Q: What does r²SCAN+rVV10 give for Pt(100) [Fm-3m]/CoPt(100) [P4/mmm], lattice match 3?
A: The work of interfacial separation is 4.58 J/m^2, the shortest film–substrate distance is 2.50 Å and the contact potential difference Φ(Pt) − Φ(CoPt) is 1.37 eV.